Calculated properties

With r2SCAN shifted to the HSE06 gap, we obtain for RbBa(BF4)F2 (space group P1) a refractive index at 589 nm (nearly perpendicular to the ab plane) of 1.44, a refractive index at 589 nm (at 41° from b) of 1.45 and a refractive index at 589 nm (at 40° from a) of 1.45.

With r2SCAN+rVV10, we obtain for BaAuScTe$_3$ (space group P2$_1$/m) a gap slope with pressure of -30.9 meV/GPa, a calculated gap slope with log volume of 1.10 eV, a calculated least direct gap slope with log volume of -0.21 eV and a hydrostatic bulk modulus of 35.7 GPa.

Calculations on C$_{13}$H$_{16}$N$_2$O$_4$ (space group P$\bar{1}$) with r2SCAN+rVV10 yield a nearest neighbours (H–N) of 1.03 Å, a nearest neighbours (C–H) of 1.08 Å, a nearest neighbours (C–O) of 1.22 Å, a nearest neighbours (N–N) of 1.29 Å and a nearest neighbours (C–N) of 1.32 Å.

With r2SCAN with HSE06 band edges, we obtain for Ru2Si on CdS(10-10) (remark: this method failed a lab check: a barrier's change between two contacts on one III–V crystal; this method failed a lab check: a barrier's change between two nitrides or other such compounds on Si or Ge) an electron barrier of 0.10 eV and a hole barrier of 2.06 eV.